crystal; symmetry; system; theory; remark; result; observed
Ca6RhAu5; Immm; -; DFT (r2SCAN); -; "σ_abs/V for a small spherical nanoparticle in water at λ = 400–700 nm 39 μm²/μm³; σ_abs/V for a small spherical nanoparticle in water at λ = 700–1350 nm 6.0 μm²/μm³"; -
Cu3La3Sb4; I-43d; hydrogen in an interstitial position, in the growth that favours it most; r2SCAN with HSE06 band edges; -; midgap formation energy 1.27 eV; -
AgTl2ICl6; C2/m; -; r2SCAN+rVV10; -; "6s-projected electron count per Tl site in the occupied bands 2.0; occupied Tl 6s band center relative to the valence band maximum -4.09 eV; 6p-projected electron count per Tl site in the occupied bands 0.7; 4d-projected electron count per Ag site in the occupied bands 9.7; occupied Ag 4d band center relative to the valence band maximum -2.94 eV; 5p-projected electron count per I site in the occupied bands 4.0"; -
Na2Cs2OAt2; I4/mmm; -; DFT (r2SCAN); -; electron effective mass 0.28 mₑ; -
Zr2O; P-31m; -; DFT (r2SCAN); -; "ρ 6.91 g cm⁻³; energy above the convex hull of competing phases -3 meV per atom; atomization energy per atom 6.73 eV per atom; density of states at the Fermi energy 0.33 per eV per atom"; -
monolayer GaS on Zr(10-10); -; -; r2SCAN+rVV10 with HSE06 band edges; "the sheet didn't stay whole; this method failed a lab check: a barrier's change between two contacts, against spectra"; "Schottky barrier height for electrons 1.664 eV; Schottky barrier height for holes 1.61 eV"; -
aluminum arsenide; -; +1.2% shear strain between [001] and [110]; rMGGAC; -; computed bandgap 2.19 eV; unstrained AlAs (F-43m): band gap 2.16 eV (298 K)
MgCaBaSbP; Cmc21; -; r2SCAN and r2SCAN+rVV10; -; ε(0) 15.3; -
In2GdO4; P21/m; -; DFT (r2SCAN); the magnetic order is undecided; net spin moment 0.20 μB per atom; -
Cd4Te3S; Pmn21; -; r2SCAN+rVV10 with HSE06 band edges; -; "p-type doping limit above the VBM -0.21 eV; depth of the n-type pinning level below EC -0.41 eV"; -
Ba2O2F2; C2/m; -; DFT (r2SCAN); -; "maximum phonon frequency 883 cm^-1; mean vibrational frequency 213 cm^-1; Debye temp. (from avg. phonon frequency) 409 K; largest gap in the vibrational density of states (VDOS) 502 cm^-1; phonon zero-point energy EZP 39.7 meV per atom; specific isochoric heat capacity cv at T = 298 K 0.389 kJ/(kg K)"; -
carbon; Fd-3m; -; DFT-LDA; without LO-TO splitting; highest phonon wavenumber at q = 0 (without LO–TO splitting) 1323 cm^-1; highest zone-centre phonon 1332 cm⁻¹ (diamond, single crystal, Raman)